spinel Y₂MgS₄, antisite Y on the Mg sublattice, in the growth environment that most promotes this defect by r²SCAN with HSE06 band edges (remark: further charges may be stable) -> formation energy with the Fermi level at midgap -0.71 eV
LaNiO4 [P-1], +2% uniaxial strain along [001], other dimensions held by PET-OMat-S (machine-learned potential) -> lowest Γ-point phonon frequency excluding acoustic modes (imaginary reported as negative) 88.78 cm^-1
Ba₄CaH₁₀ [R-3m] by r²SCAN -> cell volume per atom 19.5 A^3/atom
Ba₂FeIrO₆ [P-3m1] by r²SCAN+U -> net magnetization 0.08 μB/atom
Ba₅Sb₃F [I4/mcm], Ba vacancy hopping, ion charge: 2, path: the easiest by HSE06 on a learned potential's paths -> migration barrier Em 0.70 eV
Ba₂In₂SnN₄ [C2/m] by r²SCAN -> cell volume per atom 21.8 A^3/atom
CaLaAlSiN4 [I-4] by PBEsol, at the ground state's structure -> estimated EC − E_5d(Ce³⁺) 0.62 eV
olivine-type Mg₂SiS₄ [Pnma], antisite Si on the S sublattice, Wyckoff 8d, x = 0.17, y = 0.52, z = 0.25, optimal growth conditions for forming this defect by r²SCAN with HSE06 band edges (remark: further charges may be stable) -> formation energy at the VBM for charge state +4 -1.13 eV, formation energy at the VBM for charge state +3 -0.31 eV, formation energy at the VBM for charge state +2 0.07 eV, formation energy at the VBM for charge state +1 1.58 eV, formation energy at the VBM for charge state 0 3.62 eV, formation energy at the VBM for charge state -1 6.12 eV
MgMoPd₆ [P4/mmm] by r²SCAN -> shear modulus of elasticity 83.7 GPa, tensile modulus 217 GPa, Poisson's ratio σ 0.29, ρ_calc 10.5 g/cm^3, incompressibility K 176 GPa, elastic anisotropy index Aᵁ 0.39
Ta₂Ni₃S₈ [Pbam], substitutional Mn on the Ni site, on the 4g position, fractional coordinates 0.15, 0.27, 0 by HSE06 -> (+/0) thermodynamic transition level above the valence band edge 0.46 eV, donor ionization energy (+/0) 0.63 eV
MnFeIn₂O₆ [P2₁/c] by HSE06 -> calculated direct band gap 2.37 eV
CoPd₇Si₂ [I4/mmm] by PBEsol (remark: doubtful) -> enthalpy of formation -0.41 eV atom⁻¹
Cu₂ZnSnTe₂Se₂ [C2], electron carriers by r²SCAN + spin-orbit coupling (remark: The undoped crystal's own electrons and holes change the coefficient by 10 μV/K or more up to 10¹⁹ per cm³ at 300 K, up to 10¹⁹ at 600 K and up to 10²⁰ at 900 K, and the second set's often at heavier doping and lower temperature too. Those values hang on the gap, and on giving electrons and holes the same relaxation time. r2SCAN usually makes a gap too narrow. HSE06 gives these bands a gap of 0.50 eV) -> maximum power factor divided by relaxation time at room temperature 4.5 ×10¹⁰ W/(m K² s), maximum power factor divided by relaxation time at 600 K 12 ×10¹⁰ W/(m K² s), maximum power factor divided by relaxation time at 900 K 20 ×10¹⁰ W/(m K² s)
Fr2AuCl4 [P4/mmm] by HSE06 -> maximum absolute local magnetic moment on Au (atomic-sphere integration) 0.45 μB, maximum absolute local magnetic moment on Cl (atomic-sphere integration) 0.11 μB
Sr₅Bi₂Sb₂ [Cmce] by r²SCAN -> net magnetization 0.00 μB/atom
ε-Cu₃Sn [Pmmn], (121) face by r²SCAN -> E_vac − EF 4.61 eV
Sr2CuO2(CO3) [I4/m] by r²SCAN -> Pugh ratio (K/G) 2.22, longitudinal sound velocity vL 5.65 km s⁻¹, transverse acoustic velocity 3.00 km s⁻¹, average sound speed v_avg 3.35 km s⁻¹, Debye temperature 428 K, lower limit of lattice thermal conductivity 1.2 W/m·K
Ba₅Bi₂O₁₀ [Cc], (001) face, top layer half a layer of O, then Ba and 2 O, from the bulk band edges by r²SCAN -> E_vac − E_CBM 1.30 eV
delta′-NbN by LDA -> N(E) within ~0.4 eV of EF 0.224 states/eV per atom
Sr₂FeO₃F [P4/nmm], (100) face, top layer Sr₂FeO₃F, then Sr₂FeO₃F by r²SCAN+U -> γ_surf 0.92 J m⁻²
KGaP₄O₁₂ [C2/m] by r²SCAN -> number of 3p electrons per phosphorus atom in filled states 1.1, DOS-weighted average of E − E_VBM over occupied P 3p states -5.98 eV, number of 2p electrons per oxygen atom in filled states 5.0, DOS-weighted average of E − E_VBM over occupied O 2p states -3.20 eV
Cu₂AlO₃ [Pmmn] by r²SCAN+U+rVV10 -> ρ_calc 5.23 g/cm^3, formation energy with respect to competing phases 237 meV/atom
RbLi₂Ga₂(BO₃)₃ [P2/c] by r²SCAN -> mean Bader basin volume V_Bader of Rb 25.4 Å3, mean Bader basin volume V_Bader of Li 2.9 Å3, mean Bader basin volume V_Bader of Ga 8.5 Å3, mean Bader basin volume V_Bader of B 1.5 Å3, mean Bader basin volume V_Bader of O 16.2 Å3
Sc₆Se₃TeO₂ [C2/m] by r²SCAN -> enthalpy of formation -1.90 eV atom⁻¹